| Compound | Symmetry | Case | Functional | Result |
|---|---|---|---|---|
| CoB | Pnma | -1.5% (010) biaxial strain | DFT-r2SCAN | distance from boron to the furthest atom in its first coordination sphere 2.126 angstrom; lattice strain Δd/d0 of the (010) planes 1.373 % |
| AlB2P2As | Imm2 | pressurized to 2.5 GPa | DFT-HSE06 | distance from boron to the furthest atom in its first coordination sphere 2.070 angstrom; relative volume change -1.857 % |